First-principles data

Crystal	Space group	Case	Functional	VBM depth below vacuum [eV]
CaAgI3	R-3	(10-17) surface	r2SCAN	6.6
tetragonal TlYTe4 (001)	No. 125	-	r2SCAN+rVV10	3.5
orthorhombic AcMgSb2 (010)	No. 57	-	r2SCAN+rVV10	3.9
hexagonal RbMgCl3 (rubidium magnesium trichloride)	No. 194	(10-10) facet, terminated by a half layer of Rb2Cl2 over 2 Cl, from the bulk band edges	r2SCAN+rVV10	6.8
Cs2RbYF6	Fm-3m	(210) surface, ending in F over RbYF2, from the bulk band edges	HSE06	8.7
B-type scandium sesquioxide (100)	No. 12	terminated by a half layer of O over ScO, from the bulk band edges	HSE06	7.8
orthorhombic zinc silicon nitride (110)	No. 33	-	r2SCAN+rVV10	5.1
trigonal SrSnTeO6 (11-20)	No. 149	8.0 Å film	HSE06	7.9
tetragonal WO3	P4/ncc	(100) surface, ending in half a plane of WO over O, from the bulk band edges	HSE06	9.5
trigonal InAl2NAs2 (11-20)	No. 156	7.7 Å film	PBEsol	5.4
monoclinic Al2Si2O7 (11-1)	No. 15	terminated by 2 O over AlO, from the bulk band edges	r2SCAN	8.4
tetragonal Y2VO4(PO4)	No. 119	(100) facet, terminated by O over O and Y2VO4P, from the bulk band edges	r2SCAN	7.8
trigonal Ce2N2Se (01-11)	No. 164	terminated by N over Ce, from the bulk band edges	HSE06	5.3
monoclinic Sn2P2Se6 (tin hexaselenohypodiphosphate)	No. 14	(010) facet, terminated by Se over a half layer of Se and Sn, from the bulk band edges	HSE06	5.8
rhombohedral Zr3TiS8	No. 166	atomically thin sheet, 3 layers	MS-PBEl	6.4
triclinic FeMo3S4 (001)	No. 2	terminated by Fe over S, from the bulk band edges	r2SCAN	5.2
cubic PtAsP (100)	No. 198	-	r2SCAN	5.4
monoclinic HgZnSe2 (010)	No. 8	6.2 Å film	HSE06	6.0
orthorhombic Cu2ZnIn2S5 (011)	No. 20	-	r2SCAN	5.3
rhombohedral NaLuTe2 (10-14)	No. 166	-	r2SCAN+rVV10	5.0
CdZnSi2As4	I-4	(110) surface, ending in As over ZnSi, from the bulk band edges	HSE06	5.5
orthorhombic AgCu2PS4 (120)	No. 31	terminated by CuS over Ag, S and 2 S, from the bulk band edges	HSE06	5.8
Al2MoO6	P42/mnm	(110) surface, ending in O (out of 3 O) over 2 O (out of 3 O) and Al4Mo2O6, from the bulk band edges	r2SCAN	7.7
CuC4ONH7Cl	C2/m	(110) surface, ending in O over H, from the bulk band edges	r2SCAN+rVV10	5.5